Compound  Symmetry  System  Functional  Cleavage energy E$_{cl}$ [J/m^2]
Janus SnSSe  P3m1  atomically thin sheet, number of layers: 2  PET-OMat-S+D3(BJ) (machine-learned potential)  0.36
1T-CoTe$_2$  -  atomically thin sheet, number of layers: 2  PBE+D2  0.80
SbAsP$_2$  P1  atomically thin sheet, number of layers: 2  PBE+D3(BJ)  0.71
Bi3SbTe6  Pm  sheet, 2 layers  r2SCAN+D3(BJ)  0.32